First-principles data

zinc metagermanate (space group R32) by GGA-PBEsol -> cell volume V (hexagonal axes) 294.8 Å³, number of atoms in the cell 30
Cd5Sr (space group P6/mmm) by optB86b-vdW -> cell volume V (6 atoms) 150.9 Å³, volume per atom 25.14 Å³
Ga2In3As5 (space group R3m) by LDA -> cell volume V (hexagonal axes) 764.1 Å³, number of formula units Z 3
defect chalcopyrite zinc gallium selenide by r²SCAN -> cell volume V 338.9 Å³, number of formula units Z 2
MoPtO4 (space group I-4) by r2SCANh -> cell volume V 189.8 Å³, number of formula units Z 2, volume per atom 15.82 Å³
α-FeP4 (space group P21/c) by LDA -> cell volume V (Z = 6) 413.7 Å³, volume per atom 13.79 Å³
AlTi2HfB (space group P4/mmm) by LDA -> cell volume V 79.32 Å³, number of formula units Z 1
Ca2CoSn2O7 (space group P-421m) by PBE+U -> cell volume V 391.0 Å³, number of formula units Z 2